Computed values

[r2SCAN+rVV10] K2Na3TlI6 [#12]: energy above hull = 12 meV/atom, cohesive energy = 2.77 eV/atom, density = 4.11 g/cm³, formation energy with spin-orbit coupling = -1.383 eV/atom
[r2SCAN+rVV10] C14H15N3O [#4]: energy above hull = 157 meV/atom, cohesive energy = 4.97 eV/atom, density = 1.38 g/cm³
[r2SCAN+rVV10] Li2BaGeTe4 [#121]: energy above hull = 0.0 meV/atom, cohesive energy = 3.46 eV/atom, density = 4.81 g/cm³, formation energy with spin-orbit coupling = -1.015 eV/atom
[r²SCAN] KBaNpO4 [#107]: energy above hull = 0.0 meV/atom, cohesive energy = 5.67 eV/atom, density = 6.22 g/cm³, formation energy with spin-orbit coupling = -3.030 eV/atom
[r2SCAN+U] MnF3 (manganese(III) fluoride) [#14]: energy above hull = 52 meV/atom, density = 3.70 g/cm³ [experiment: MnF3 (triclinic, distorted rhombohedral, P-1): density = 3.66 g/cm³ (powder, X-ray diffraction)]
[r2SCAN+rVV10] C10H18CaCl2N2O4 [P21/c]: energy above hull = 113 meV/atom, cohesive energy = 4.53 eV/atom, density = 1.65 g/cm³
[r2SCAN+rVV10] Co(IO3)2·4H2O [P21/c]: energy above hull = 10 meV/atom, cohesive energy = 3.48 eV/atom, density = 3.71 g/cm³, formation energy with spin-orbit coupling = -0.854 eV/atom [experiment: density = 3.46 g/cm³; Co(IO3)2(H2O)4 (phase not stated): formation enthalpy = -1682 kJ/mol, or -0.8301 eV/atom (298 K)]
[r²SCAN] Cu3Ga3SiSe8 [#81]: energy above hull = 6 meV/atom, cohesive energy = 3.57 eV/atom, density = 5.23 g/cm³